* C3N3Cl3 [C2/c]: diffusion Monte Carlo on cohesion (with LDA's fixed nodes) E_coh (DMC) 4.45 eV per atom
* O7 Si1 Ta2 [C2]: HSE06 calculated minimum direct energy gap 5.24 eV
* As2 Ir2 Th1 [P4/nmm]: PBE volumetric mass density 13.59 g cm⁻³, E_compound − E_competing phases 6 meV/atom, E_coh per atom 6.14 eV per atom, total DOS at the Fermi energy 0.45 per eV per atom
* LiAgCuO2 [C2/m]: r2SCAN volumetric mass density 6.38 g cm⁻³, E_coh per atom 3.80 eV per atom
* zinc tungstate [P2/c]: r2SCAN+D4 volumetric mass density 7.98 g cm⁻³ [expt.: density 7.872 g/cm³ (sanmartinite, X-ray density)]
* rhodium dioxide [P42/mnm]: LDA (remark: without LO-TO splitting) highest-frequency Γ mode without LO–TO splitting 781 cm-1
* Ba4 O1 S3 [Pm-3m]: PBEsol harmonic mean of the directional hole effective masses 1.201 mₑ, polycrystalline shear modulus in the Voigt-Reuss-Hill approximation 27.93 GPa, isotropic Young's modulus in the Voigt–Reuss–Hill (VRH) scheme 70.64 GPa, largest normal-mode wavenumber at the simulation cell's Brillouin-zone center 193.1 cm-1, Voigt-Reuss-Hill Poisson ratio ν_VRH 0.265, longitudinal sound speed in the polycrystalline material 4.329 km s⁻¹
* Na1 Sb1 Sr1 [Pnma]: HSE06 calculated band-gap energy 1.74 eV
* Co1 Ge1 Mn1 [P-62m]: r2SCAN volumetric mass density 7.86 g cm⁻³, E_compound − E_competing phases -5 meV/atom, E_coh per atom 4.18 eV per atom, total DOS at the Fermi energy 0.27 per eV per atom
* La1 O1 Sb1 Zn1 [P4/nmm]: r2SCAN+rVV10 ΔHf -1.96 eV per atom
* Co3 Mg2 Si1 [R-3m]: PBE magnetic moment 0.45 μ_B/atom
* N2 V1 Zr1 [R-3m]: PBEsol wavenumber of the lowest-lying optical phonon at the Brillouin zone centre (negative if imaginary) 163.0 cm-1
* Cu2 Mn1 S2 Se2 Sn1 [Fmm2], 1/1 superlattice: PBE magnetic moment 0.61 μ_B/atom
* Be3 Ir1 [Immm]: r2SCAN ΔHf -0.52 eV per atom
* I4 Li1 Y1 [P2/m]: r2SCAN+rVV10 magnetic moment 0.00 μ_B/atom
* O8 Si1 Zn6 [Cm]: HSE06 calculated minimum direct energy gap 2.17 eV, volumetric mass density 4.91 g cm⁻³, E_compound − E_competing phases 150 meV/atom